Q: What does PBEsol+DMFT give for NbMoW5 in Cm?
A: The electronic specific heat coefficient Cel/T is 5.887 mJ/(mol K²).

Q: What does PBEsol+DMFT give for MoCr2Ge in Ama2 (-3% biaxial strain in the (010) plane)?
A: The electronic specific heat coefficient Cel/T is 7.876 mJ/(mol K²).

Task: estimate the PBEsol+DMFT result for the (11-20) face of molybdenum monoarsenide (MoAs) in P-6m2 (slab thickness = 5.0 Å).
Answer: electronic specific heat coefficient Cel/T 1.846 mJ/(mol K²)

Q: What does PBEsol+DMFT give for TiGa3N4 in Pm-3m?
A: The electronic specific heat coefficient Cel/T is 7.936 mJ/(mol K²).

Task: estimate the PBEsol+DMFT result for Sr3Rh7Cu2 in R-3m (at 5 GPa).
Answer: electronic specific heat coefficient Cel/T 34.21 mJ/(mol K²)

Q: What does PBEsol+DMFT give for RhPt5 in Cmmm?
A: The electronic specific heat coefficient Cel/T is 33.024 mJ/(mol K²).

Q: What does PBEsol+DMFT give for full-Heusler ZrCo2Ga in Fm-3m (+1% biaxial strain in the (001) plane)?
A: The electronic specific heat coefficient Cel/T is 22.104 mJ/(mol K²).

Task: estimate the PBEsol+DMFT result for Ti2AgAl3 in Cmmm.
Answer: electronic specific heat coefficient Cel/T 8.394 mJ/(mol K²)

Task: estimate the PBEsol+DMFT result for Y2FeZnC in P4/mmm.
Answer: electronic specific heat coefficient Cel/T 6.725 mJ/(mol K²)

Task: estimate the PBEsol+DMFT result for VTi2Si2C5 in P3m1.
Answer: electronic specific heat coefficient Cel/T 17.14 mJ/(mol K²)

Task: estimate the PBEsol+DMFT result for RuAl2 in I4/mmm.
Answer: electronic specific heat coefficient Cel/T 0.633 mJ/(mol K²)

Q: What does PBEsol+DMFT give for Co2LiGe in P4/mmm?
A: The electronic specific heat coefficient Cel/T is 5.696 mJ/(mol K²).